## SrCaNiGa (R3m)
r2SCAN+rVV10 results
layer thickness between outermost atomic planes: 3.75 Å
lattice strain on going from bulk to free-standing monolayer: 1.8 %
interlayer spacing in the crystal: 7.71 Å
minimum interatomic separation between neighbouring layers: 4.43 Å

## Ni3Cr2O8 (C2221)
r2SCAN+U results
vibrational free energy F_vib at T = 50 K: 71 meV per atom
vibrational free energy F_vib at T = 100 K: 70 meV per atom
vibrational free energy F_vib at T = 200 K: 63 meV per atom
vibrational free energy F_vib at T = 298 K: 49 meV per atom
vibrational free energy F_vib at T = 600 K: -31 meV per atom
vibrational free energy F_vib at T = 1000 K: -190 meV per atom

## AgCu3F9 (P21/m)
r²SCAN results
bulk modulus K: 72 GPa

## InAl2BAs4 (P3m1)
TM results
atomic volume: 21.6 Å^3/atom

## CoCu7 (Fm-3m)
r²SCAN results
mean interband ε″ (800–2500 nm): 52

## CuAgGeS2Te (Cm), ε_biax = +3% in the (010) plane
r²SCAN results
lowest Γ-point phonon frequency excluding acoustic modes (imaginary reported as negative): 39.57 1/cm

## Na4MnN3 (C2/c)
r²SCAN results
effective mass of electrons: 9.70 mₑ

## Fr2LiYbI6 (Fm-3m)
r2SCAN+rVV10 results
magnetic moment at the Yb site: 0.65 μ_B
magnetic moment at the I site: 0.03 μ_B

## Hf(10-10)/InBi(001) interface
r2SCAN+rVV10 results
work of separation: 2.00 J/m²
closest atomic contact across the interface: 2.89 Å
ΔΦ (film relative to the substrate): -0.504 eV

## La3Rh2In3Ge (P-62m)
r²SCAN results
number of electrons in occupied 5s states per In atom: 1.2
occupied In 5s band centre relative to EF: -5.50 eV
number of electrons in occupied 5p states per In atom: 1.8
occupied In 5p band centre relative to EF: -2.48 eV
number of electrons in occupied 4s states per Ge atom: 1.3
occupied Ge 4s band centre relative to EF: -8.65 eV

## Ba2GdFeO6 (Fm-3m)
r2SCAN+U results
O NQCC (absolute value): 6.09 MHz
highest-frequency O NQR line: 1.83 MHz

## C8H12Br2O (P-1)
r2SCAN+rVV10 results
formation energy: -0.19 eV per atom

## Y3Ni2Ir7 (R-3m)
r²SCAN results
bare Drude plasma energy: 3.07 eV
lowest of the three principal unscreened plasma energies: 2.93 eV
lowest plasmon energy: 14.69 eV
plasmonic figure of merit −ε′/ε″ at 633 nm: 0.24
fraction of incident sunlight absorbed by an opaque specimen: 34 %
visible light transmission (VLT) through a 10 nm film: 15 %

## C4H6CaN6O8P2 (P21/c)
HSE results
theoretical Eg (direct): 6.62 eV
theoretical energy gap including spin-orbit interaction: 6.58 eV

## CrRh4IrGa2 (P4/mmm)
r2SCAN+SOC results
magnetocrystalline anisotropy K: -0.86 MJ/m³
E_MAE: -0.59 meV per magnetic atom

## SrNi2V2O8 (R-3)
r2SCAN+U results
averaged Sr self-IFC: 45 N/m
averaged Ni self-IFC: 200 N/m
averaged V self-IFC: 783 N/m
averaged O self-IFC: 240 N/m

## InAl4AsSb4 (R3m)
GGA-PBEsol results
second-order elastic constant C44: 24.62 GPa
ν_VRH: 0.281
empirical-model Hv: 4.140 GPa
longitudinal wave velocity of the polycrystalline aggregate: 4.463 km/s
transverse sound velocity vt of the polycrystalline aggregate: 2.465 km/s
θD from elastic constants: 266.6 K

## ScPtAuCu (Pmmm)
LAK results
mean density of states in a window of roughly ±0.2 eV centred on EF: 0.634 states/eV per atom
Fermi velocity averaged over the Fermi surface: 4.141 10⁵ m/s

## CuAlSnSe4 (I-4), ε_biax = +1% in the (001) plane
PET-OMAD-S (machine-learned potential) results
lowest Γ-point phonon frequency excluding acoustic modes (imaginary reported as negative): 58.84 1/cm

## Sr2CaMg (Imm2)
r²SCAN results
cohesive energy: 1.83 eV per atom
density: 2.28 g/cm^3

## Zr6Ru5Pd (Immm)
r²SCAN results
formation energy: -0.67 eV per atom

## Ag2TeS (P1)
r²SCAN results
atomic volume: 22.9 Å^3/atom

## La2MoO6 (I-42m), free holes
HSE06+SOC results
Seebeck coefficient α for a doping density of 1e+18/cm³ at 300 K: 755 μV K⁻¹
Seebeck coefficient α for a doping density of 1e+19/cm³ at 300 K: 557 μV K⁻¹
Seebeck coefficient α for a doping density of 1e+20/cm³ at 300 K: 358 μV K⁻¹
Seebeck coefficient α for a doping density of 1e+21/cm³ at 300 K: 164 μV K⁻¹

## C12H10Cu3I3N6 (P-1)
r2SCAN+rVV10 results
me* (15° from [1−10]): 4.1 mₑ
me* (21° from [111]): 8.2 mₑ
me* (21° from [11−1]): 30 mₑ